DFT results

vdW-DF2 run on monoclinic Hf2N2Zr (C2/m, monoclinic) finished: unit cell volume = 149.3 Å³, number of atoms in the cell = 10
HSE run on orthorhombic AgNiSi2Sr (F222, orthorhombic) finished: unit cell volume (20 atoms) = 364.5 Å³